Computed values

| Crystal | Symmetry | System | Theory | Remark | Cleaving energy [J m⁻²] |
|---|---|---|---|---|---|
| GaInSe₂ | R3m | sheet, 1-layer | PET-MAD-S 1.6+D3(BJ) (machine-learned potential) | - | 0.30 |
| SnHfSe₂Te₂ | Pm | sheet, thickness of 2 layers | PBE+D3(BJ) | - | 0.37 |
| romarchite (stannous oxide) | - | sheet, thickness of 3 layers | r2SCAN+rVV10 | - | 0.53 |
| boron nitride | P6̄m2 | sheet, thickness of 3 layers | rev-vdW-DF2 | - | 0.38 |
| BiSbSeTe2 | R3m | sheet, 3 layers | PBE+D3(BJ) | - | 0.51 |
| WNbS₂Se₂ | Cm | sheet, 1-layer | PBE+D3(BJ) | - | 0.63 |
| monoclinic GaTe | C2/m | sheet, 2 layers | PBE+D3(BJ) | - | 0.33 |
| 2H-lanthanum dibromide | - | sheet, 1-layer | PBE+D3(BJ) | - | 0.24 |
| TiSnS2Se2 | Pm | sheet, 1 layer | r2SCAN+D3(BJ)-ATM | - | 0.26 |
| WSSe | P3̄m1 | sheet, 1-layer | PBE+D3(BJ) | - | 0.57 |
| Ge₂Sb₂S₅ | P3̄m1 | sheet, 1-layer | rev-vdW-DF2 | - | 0.30 |
| LaTbTe₆ | Amm2 | sheet, thickness of 2 layers | PBE+D3(BJ) | not the ground state; doubtful: the cells may be in different spin or electronic states, so their differences needn't come from the stated change | 0.67 |
| CdI2-type nickel dioxide | - | sheet, 1-layer | PBE+D2 | - | 0.35 |
| HfSSe | R3m | sheet, thickness of 2 layers | SevenNet-l3i5+D3(BJ) (machine-learned potential) | - | 0.43 |
| HfSeTe | Cm | sheet, 1 layer | PBE+D3(BJ) | - | 0.45 |
| PbSiCTe | R3m | sheet, thickness of 2 layers | rVV10 | - | 0.28 |
| β-gallium(II) selenide | P6₃/mmc | sheet, thickness of 2 layers | PBE+D3(BJ) | - | 0.30 |
| MoWSe₃Te | Pmn2₁ | sheet, 1-layer | PET-OMat-S+D3(BJ) (machine-learned potential) | - | 0.57 |
| bismuth(III) telluride | R3̄m | sheet, thickness of 3 layers | r2SCAN+rVV10 | - | 0.30 |
| InSbSe₃ | R3m | sheet, thickness of 2 layers | PBE+D3(BJ) | - | 0.41 |
| 1T-SnSe2 | P-3m1 | sheet, 3 layers | PBE+D3(BJ) | - | 0.37 |
| graphite (carbon) | P6₃/mmc | sheet, thickness of 3 layers | rev-vdW-DF2 | - | 0.39 |
| Bi2Sb2SeTe5 | Pm | sheet, 1 layer | r2SCAN+D3(BJ) | - | 0.32 |
| In2SeS | P-3m1 | sheet, 3 layers | PBE+D3(BJ) | - | 0.30 |
| Ga2SeS | P3m1 | sheet, 4 layers | PBE+D3(BJ) | - | 0.31 |
| VZrHfSe₆ | P3m1 | sheet, thickness of 2 layers | PBE+D3(BJ) | - | 0.42 |
| Ga₂TeSe | P6₃mc | sheet, 1-layer | PBE+D3(BJ) | - | 0.31 |
| TiZrS₆ | Pm | sheet, 1-layer | PET-OMat-S+D3(BJ) (machine-learned potential) | - | 0.41 |
| ZnPbO₂ | P4mm | sheet, thickness of 3 layers | DFT (LDA) | - | 0.70 |
| arsenic(III) sulfide | P2₁/c | sheet, 1-layer | PBE+D3(BJ) | - | 0.37 |
| ZnSnSe₂ | R3m | sheet, thickness of 3 layers | r2SCAN+D3(BJ) | - | 0.41 |
| Sb₂S₂BrI | Pmn2₁ | sheet, 1-layer | PBE+D3(BJ) | - | 0.48 |